Formula & Symmetry & System & Method & Remark & Result \\
\hline
Cu$_{2}$HfTe$_{2}$Se & No. 12 & missing tellurium atom, site 4i at 0.42 0 0.63 & DD-RSH-CAM & - & transition level above valence band (+2/0) 0.12 eV; transition level below conduction band (+2/0) 0.87 eV \\
In$_{3}$S$_{4}$ & No. 141 & gallium substituting for indium (6-fold site), 1 in 12 & r2SCAN & - & density of states within about 0.4 eV of the Fermi level 0.305 states/eV per atom \\
ScZr$_{2}$Co$_{3}$ & No. 123 & - & r2SCAN & - & interband ε2 (0.5 eV) 30; interband ε2 (0.75 eV) 17; interband ε2 (1 eV) 12; interband ε2 (1.25 eV) 11; interband ε2 (1.5 eV) 12; interband ε2 (2 eV) 16 \\
FeNi$_{6}$Ge & No. 123 & - & r2SCAN & - & shear modulus 99.4 GPa; Young's modulus 258 GPa; Poisson ratio 0.30; density 9.09 g/cm³; hydrostatic bulk modulus 210 GPa; universal anisotropy index 0.54 \\
double perovskite Sr$_{2}$CoNbO$_{6}$ & No. 225 & (111) surface plane, terminated by a half-occupied layer of Co over SrO$_{3}$ & r²SCAN+U & - & outer atoms move out from slab middle (Co) -0.39 Å \\
BeP2O6 & P21/c & - & r2SCAN & - & isochoric specific heat at 298 K 0.770 J/(g K) \\
MgMoO$_{4}$·H$_{2}$O & No. 2 & - & r2SCAN & - & calculated least direct gap 4.68 eV \\
Al$_{0.1875}$Ga$_{0.8125}$As$_{0.6875}$P$_{0.3125}$/In$_{0.0625}$Al$_{0.0625}$Ga$_{0.875}$As heterostructure, strained to Al$_{0.6875}$Ga$_{0.3125}$As (001) & - & - & HSE06+SOC & - & electron barrier from the first layer into the second -0.327 eV; hole barrier from the first layer into the second -0.169 eV; calculated first layer's gap 1.75 eV; calculated second layer's gap 1.25 eV \\
sodium tetrabromogallate (NaGaBr$_{4}$) & No. 62 & (011) surface plane, terminated by Br over Br and Br & r²SCAN+rVV10 & - & outer atoms move out from slab middle (Br) -0.16 Å \\
CsDyCdSe$_{3}$ & No. 63 & at 300 K & r²SCAN+rVV10 & - & frequency below which heat is carried (50%) 37 cm-1; frequency below which heat is carried (90%) 116 cm-1 \\
LaIrAl$_{5}$ & No. 123 & - & r2SCAN & - & bulk modulus 96 GPa \\
Au6Zn5Ga & Cmmm & - & r2SCAN & - & states at the Fermi level 0.23 per eV per atom \\
Sc$_{2}$Ni$_{3}$CuSi$_{4}$ & No. 115 & - & r2SCAN & - & field gradient Vzz (Sc) 2.00 ×10²¹ V/m²; field gradient's asymmetry (Sc) 0.13; quadrupole coupling size (Sc) 10.6 MHz; highest NQR line (Sc) 2.28 MHz; field gradient Vzz (Cu) 0.57 ×10²¹ V/m²; field gradient's asymmetry (Cu) 0.00 \\
RbCeCuSe$_{3}$ & No. 63 & - & r²SCAN+rVV10 & - & density 5.29 g/cm³; energy above competing phases -52 meV/atom; cohesive energy 4.38 eV/atom \\
Hg(ClO$_{4}$)$_{2}$·6H$_{2}$O & No. 164 & - & r²SCAN+SOC & - & valence spin splitting 0.00 meV; valence spin splitting coefficient α 0.00 eV Å; conduction spin splitting 0.00 meV; conduction spin splitting coefficient α 0.00 eV Å \\
ZrZn$_{2}$Si & No. 123 & - & r2SCAN & - & nearest neighbours (Zn–Zn) 2.76 Å; nearest neighbours (Zr–Si) 2.76 Å \\
copper(II) fluorosulfate (CuS$_{2}$O$_{6}$F$_{2}$) & No. 2 & - & r²SCAN+U+rVV10 & - & calculated band gap 2.27 eV \\
YAg$_{2}$CuF$_{8}$ & No. 2 & - & r²SCAN+U & - & resistivity times mean free path along worst axis 308 ×10⁻¹⁶ Ω m²; spin polarisation of current 100 % \\
RbPuSbO$_{6}$ & No. 74 & - & r2SCAN & - & sizes of spin moments (with spin-orbit coupling, Pu) 1.82 μB \\
BiGaRuO$_{6}$ & No. 102 & - & r2SCAN & - & vibrational free energy (50 K) 67 meV/atom; vibrational free energy (100 K) 66 meV/atom; vibrational free energy (200 K) 57 meV/atom; vibrational free energy (298 K) 42 meV/atom; vibrational free energy (600 K) -42 meV/atom; vibrational free energy (1000 K) -208 meV/atom \\
CdAlSbSe & No. 160 & -1% biaxial strain in the (0001) plane & PBEsol & - & lowest optical phonon at the zone centre (negative if imaginary) 40.77 cm⁻¹ \\
NaTl2F7 & R-3m & - & r2SCAN & - & field gradient Vzz (Na) 0.022 ×10²¹ V/m²; field gradient's asymmetry (Na) 0.00; quadrupole coupling size (Na) 0.056 MHz; highest NQR line (Na) 0.028 MHz; field gradient Vzz (Tl) -18.4 ×10²¹ V/m²; field gradient's asymmetry (Tl) 0.00 \\
Sc4Se5S & C2/m & at 600 K & r2SCAN & - & median free path (heat carriers) 14 nm; median speed (heat carriers) 2.2 km/s; median lifetime (heat carriers) 6.1 ps \\
Co$_{2}$MnTe$_{6}$ & No. 12 & - & r²SCAN+rVV10 & - & calculated layer band gap 0.00 eV \\
Ba$_{2}$Zn$_{2}$Ge & No. 15 & - & HSE06 & doubtful & density of states within about 0.2 eV of the Fermi level 0.570 states/eV per atom \\
Nb5Mo4 & I4/mmm & (110) surface, 6.8 Å film & PBEsol & - & work function 4.63 eV \\
La2Pt8NiPd & P-6m2 & - & HSE06 & - & density of states within about 0.4 eV of the Fermi level 0.547 states/eV per atom; shear modulus (Hill average) 74.59 GPa; Young's modulus (Hill average) 197.2 GPa; highest zone-centre vibration of the computed cell 267.2 cm⁻¹; Poisson's ratio (Hill average) 0.322; longitudinal speed of sound in a polycrystal 4.303 km/s \\
TaCoAs2 & Pnma & (001) surface, no spin & PBEsol & perhaps lowered by a distortion & surface energy 0.91 J/m2 \\
LaIr$_{3}$P & No. 107 & - & r2SCAN & - & electrons per atom (filled shells, La 5d) 2.2; band centre from the Fermi level (filled shells, La 5d) -2.98 eV; electrons per atom (filled shells, La 4f) 0.3; band centre from the Fermi level (filled shells, La 4f) -1.71 eV; electrons per atom (filled shells, Ir 5d) 7.9; band centre from the Fermi level (filled shells, Ir 5d) -2.78 eV \\
cubic Co$_{2}$FeGa(110) with an orthorhombic ZrGe$_{2}$(010) overlayer & - & - & r²SCAN+rVV10 & - & shortest distance across 2.38 Å \\
Y2ZnS4 & Fd-3m & - & HSE06+SOC & - & undoped Seebeck coefficient (900 K) -527 μV/K \\
CuHg$_{2}$Te$_{3}$ & No. 44 & (010) surface plane & r²SCAN+rVV10 & - & work function 5.39 eV \\